PBEsol run on Li8In (I4/mmm), cell parameters taken from Li8Ag finished: reflectance (589 nm) = 80.78 %, refractive index at 589 nm = 0.621, optical constant k at λ = 589 nm = 3.208, refractive index at 193 nm = 0.439, optical constant k at λ = 193 nm = 1.141
r2SCAN+rVV10 run on a-(ZnO)0.8(WO3)0.2 (remark: a learned potential made the glass) finished: mass density ρ_m = 5.97 g/cc
r2SCAN+rVV10 with HSE06 band edges run on monolayer MoS2 on RuAl(110) (remark: this method failed a lab check: a barrier's change between two contacts, against spectra) finished: Schottky barrier Φ_n = 0.805 eV, Schottky barrier Φ_p = 1.273 eV
HSE06 run on GeAt2 (P-3m1) finished: calculated band gap = 1.8 eV
MACE-MPA-0 (machine-learned potential) run on CoPtNi4Al8 (P2/m) finished: G_H = 78.34 GPa, VRH Young's modulus = 199.2 GPa, ν (Hill average) = 0.271, polycrystalline longitudinal elastic wave velocity v_l = 6.378 km/s, speed of sound (shear waves, polycrystal) = 3.573 km/s, Debye temperature from elastic constants = 495.8 K
r2SCAN run on Ag5Bi (Cmmm) finished: volume = 19 A^3/atom
r2SCAN run on NpCoC2 (Amm2) finished: magnitude of the spin contribution to the neptunium magnetic moment in the presence of SOC = 3.09 Bohr magnetons
r2SCAN run on Ta2Zn3Al (P63/mmc) finished: volume-normalized absorption cross section of a small nanosphere in water (400–700 nm) = 13 μm²/μm³, volume-normalized absorption cross section of a small nanosphere in water (700–1350 nm) = 5.2 μm²/μm³
HSE06 run on C12H13BrO3 (P21) finished: calculated direct band gap = 5.16 eV, calculated SOC-corrected band gap = 5.15 eV
r2SCAN with HSE06 band edges run on chalcopyrite BeSiAs2 (I-42d), P on Si's site, in the growth that favours it most finished: formation energy at the VBM for charge state +1 = 0.22 eV, formation energy at the VBM for charge state 0 = 1.49 eV, formation energy at the VBM for charge state -1 = 3.15 eV
HSE06 run on Tl3Ba2UTe6 (C2/m) finished: calculated band gap = 0.9 eV
PBEsol run on InSeO3Cl (P21/m) finished: crystallographic density D_x = 4.266 g/cc, ⟨d_NN⟩ = 1.927 Å, length of lattice vector a = 5.091 Å, lattice constant b = 6.785 Å, unit-cell parameter c = 6.301 Å, conventional unit cell angle β = 97.44 degrees
r2SCAN shifted to the HSE06 gap run on CsTl3(SeO3)2 (P-3) finished: long-wavelength limit of the optical refractive index n_∞ = 2.00, ε_∞ = 4.00, refractive index at 589 nm = 2.07, Δn(λ → ∞) = 0.069, double refraction for 589 nm light = 0.064, Abbe number V_d = 20
r2SCAN run on Ba2SrZn3 (P4/mmm) (remark: metallic, and in good metals electrons carry most of the heat) finished: Pugh ratio (K/G) = 1.47, v_l = 3.14 km/s, sound velocity v_T (shear mode) = 1.88 km/s, average sound velocity = 2.08 km/s, Θ_D = 195 K, minimum phonon thermal conductivity = 0.38 W/m·K
Boltzmann equation in r2SCAN+U, with O's mass set to 4 run on NiO (Fm-3m), temperature: 300, mass of: O, mass: 4.0 finished: mean fractional linewidth ⟨Γ/ω⟩ at T = 300 K from the phonon BTE (r2SCAN+U, one element assigned a different mass) = 1.20 %, relative coherence contribution to the lattice thermal conductivity at 300 K (BTE, r2SCAN+U, mass of one element modified) = 0.17 %, 4ph share of the total scattering rate of heat-carrying phonons at 300 K (r2SCAN+U phonon BTE, mass substitution on one element) = 8.9 %, phonon mean free path at 50% cumulative lattice thermal conductivity at 300 K (BTE, r2SCAN+U, one element's mass changed) = 173.2 nm
r2SCAN shifted to the HSE06 gap run on AgAsS2 (P21) finished: refractive index at 589 nm for light polarized along b = 3.11, RI at 589 nm (27° from the c axis) = 3.19, principal refractive index at 589 nm (25° from a) = 3.70 [lab value: AgAsS2 (trechmannite, R-3): refractive index = 2.6 (single crystal, at 589 nm, in the basal plane)]
r2SCAN+rVV10 run on tetragonal CsPb2Cl5 (I4/mcm) finished: 5p orbital population per Cs atom (occupied states) = 6.0, Cs 5p-band center vs. VBM (occupied states) = -5.98 eV, 6s orbital population per Pb atom (occupied states) = 2.0, Pb 6s-band center vs. VBM (occupied states) = -5.73 eV, 6p orbital population per Pb atom (occupied states) = 1.3, 3p orbital population per Cl atom (occupied states) = 5.5
r2SCAN+rVV10 run on orthorhombic GdAlO3 (100) with a fcc Au (111) overlayer, fit 3 finished: d_min (film–substrate) = 2.27 Å, interface dipole = 0.647 eV
MS2 run on RbBr3 (R-3m) finished: calculated E_g^dir = 2.945 eV
a learned potential, on a structure that the potential relaxed and DFT didn't run on MnFe3Si4 (Im-3m) finished: MLIP-relaxed volume (no DFT relaxation) = 10.41 A^3/atom, MLFF formation energy E_form of the MLFF-optimised structure without DFT re-optimisation = -0.343 eV atom⁻¹, machine-learned force field energy above the hull of competing phases (MLFF-optimised geometry, not optimised by DFT) = 41 meV/atom
r2SCAN+U run on FeReO5 (P4/n) finished: volume = 13 A^3/atom
HSE06 run on Zn2(BF4)As (I-42d) finished: calculated direct band gap = 3.97 eV, calculated SOC-corrected band gap = 3.77 eV
r2SCAN run on Ta3GaC2 (P63/mmc), dilute Ti solute (remark: it replaces Ta; with a chemical potential of -0.95 eV for the replaced atom) finished: solution energy referenced to the solute's elemental chemical potential = -1.86 eV
HSE06 run on NaCa2SbO (P4/mmm) finished: min[E_CB2(k) − E_CB1(k)] for k near the CBM (HSE06, up to 5 eV) = 1.32 eV, HSE06 mean effective mass m* of the heavier charge carrier = 0.26 m_e
r2SCAN run on YNiSb (F-43m) finished: ω_LO,max = 210 cm^-1
r2SCAN+rVV10 with HSE06 band edges run on WC-type ZrTe (10-10) on a spinel ZnRh2O4 (100) substrate (remark: this method failed a lab check: a barrier's change between two metals on one substrate) finished: Schottky barrier Φ_n = 1.46 eV, Schottky barrier Φ_p = 1.47 eV
r2SCAN run on RbAgO (I4/mmm) finished: principal EFG component V_zz at the O site = -8.60 ×10²¹ V/m², asymmetry parameter of the electric field gradient at O = 0.06, magnitude of the O quadrupole coupling constant = 5.32 MHz, highest-frequency O NQR line = 1.60 MHz
r2SCAN+U run on Na2CaVO(PO4)2 (Pnma), calculated at 300 K finished: lattice contribution to the thermal conductivity parallel to a = 2.3 W/m·K, LTC along the b-axis = 2.9 W/m·K, κ_L,c = 2.1 W/m·K
PBEsol run on InAl6P7 (R3m) finished: C13 = 45.89 GPa, C33 = 160.3 GPa, C44 = 37.90 GPa, ν (Hill average) = 0.280, empirically predicted hardness H_V = 6.519 GPa, polycrystalline longitudinal elastic wave velocity v_l = 7.135 km/s
r2SCAN run on Cd2Sn2STe3 (P4/mmm) finished: crystallographic density D_x = 6.441 g/cc, ⟨d_NN⟩ = 2.952 Å, length of lattice vector a = 4.281 Å, unit-cell parameter c = 12.34 Å, mean bond length between the Cd site and its 6 nearest neighbours = 3.053 Å
r2SCAN+U run on V2OF5 (P1) finished: calculated band gap = 1.2 eV
r2SCAN with HSE06 band edges run on Ba3Si4P6 (P21/m), interstitial H atom (H(i)), at the defect's most favorable μ limit finished: formation energy at the VBM for charge state +1 = 0.31 eV, formation energy at the VBM for charge state 0 = 1.39 eV, formation energy at the VBM for charge state -1 = 2.51 eV